Crystal; Symmetry; System; Theory; Result
Ca2Ag6P5; I4/mmm; -; r2SCAN meta-GGA; "volume-specific absorption cross-section σ_abs/V of a small sphere in H₂O (400–700 nm) 11 μm²/μm³; volume-specific absorption cross-section σ_abs/V of a small sphere in H₂O (700–1350 nm) 9.1 μm²/μm³"
tetragonal PbTeO3; -; holes; r2SCAN+SOC; "S at carrier concentration 1e+18 cm⁻³ and T = 600 K 788 μV/K; S at carrier concentration 1e+19 cm⁻³ and T = 600 K 590 μV/K; S at carrier concentration 1e+20 cm⁻³ and T = 600 K 392 μV/K; S at carrier concentration 1e+21 cm⁻³ and T = 600 K 197 μV/K"
La5Ga2Si; I4/mcm; -; r2SCAN meta-GGA; "logarithmic derivative of the magnetic moment with respect to volume 3.47; B 47.3 GPa"
Hf4MnFe3; P4/mmm; -; PET-OMat-S (machine-learned potential); formation energy per atom -0.30 eV/atom
CsAlS2; C2/c; -; r2SCAN+rVV10; "G-modulus 9 GPa; Young's modulus 24 GPa"
AgCuSe; C2/m; -; r2SCAN meta-GGA; "reflectance trough wavelength 570 nm; minimum reflectance of the dip 30 %"
BiGaTeO6; P312; electrons; r2SCAN+SOC; "S at carrier concentration 1e+18 cm⁻³ and T = 900 K -633 μV/K; S at carrier concentration 1e+19 cm⁻³ and T = 900 K -436 μV/K; S at carrier concentration 1e+20 cm⁻³ and T = 900 K -247 μV/K; S at carrier concentration 1e+21 cm⁻³ and T = 900 K -97 μV/K"
CdHg2Zn3S6; Pmm2; -; TASK; orientationally averaged effective hole mass (harmonic average) 0.401 m0
IrSiTe; P2_1/c; (0 1 0) slab, top layer Si, then Te; r2SCAN meta-GGA; outward relaxation of surface Si atoms relative to the slab center -0.08 Å
Y3GaO; Pm-3m; -; r2SCAN meta-GGA; "real dielectric function ε1(633 nm) -14; imaginary dielectric function ε2(633 nm) 31"
Hg7S3Te4; Imm2; -; MACE-MPA-0 (machine-learned potential); bulk modulus 36 GPa
KAcSnS3; P2_1/m; -; r2SCAN+rVV10; mean atomic volume 32.2 Å³ per atom